r²SCAN predicts that tetragonal Rh₂NbIn in I4/mmm, No. 139 has a modulus of elasticity in shear of 72.6 GPa, an elastic modulus of 195 GPa, a Poisson's ratio of 0.35, a mass per unit volume of 10.7 g/cm^3, a bulk modulus −V(∂P/∂V) of 210 GPa and an A^U of 1.2. r²SCAN gives monoclinic Pt₃Ge₂Si₂ in C2/m, No. 12 a modulus of elasticity in shear of 62.6 GPa, an elastic modulus of 166 GPa, a Poisson's ratio of 0.32, a mass per unit volume of 11.2 g/cm^3, a bulk modulus −V(∂P/∂V) of 156 GPa and an A^U of 0.48. r2SCAN+U gives tetragonal BaYCuFeO₅ in P4/nmm, No. 129 a modulus of elasticity in shear of 69 GPa and an elastic modulus of 176 GPa. r²SCAN predicts that cubic Ir₃InB in Pm3̄m, No. 221 has a modulus of elasticity in shear of 106 GPa and an elastic modulus of 280 GPa. r2SCAN+rVV10 gives monoclinic Ba₆P₂NF₃ in C2/m, No. 12 a modulus of elasticity in shear of 14.1 GPa, an elastic modulus of 35.7 GPa, a Poisson's ratio of 0.26, a mass per unit volume of 4.77 g/cm^3, a bulk modulus −V(∂P/∂V) of 18.1 GPa and an A^U of 2.3. r²SCAN gives Sc5MgGa3 in P63/mcm a modulus of elasticity in shear of 51.8 GPa, an elastic modulus of 126 GPa, a Poisson's ratio of 0.22, a mass per unit volume of 4.22 g/cm^3, a bulk modulus −V(∂P/∂V) of 74.8 GPa and an A^U of 0.14. r²SCAN predicts that rhombohedral Gd₆WO₁₂ in R3̄, No. 148 has a modulus of elasticity in shear of 68.2 GPa, an elastic modulus of 178 GPa, a Poisson's ratio of 0.30, a mass per unit volume of 8.18 g/cm^3, a bulk modulus −V(∂P/∂V) of 150 GPa and an A^U of 0.10. r²SCAN gives tetragonal Y₂Pt₄Al₃Si in P4̄m2, No. 115 a modulus of elasticity in shear of 51.7 GPa, an elastic modulus of 139 GPa, a Poisson's ratio of 0.34, a mass per unit volume of 9.92 g/cm^3, a bulk modulus −V(∂P/∂V) of 148 GPa and an A^U of 0.24.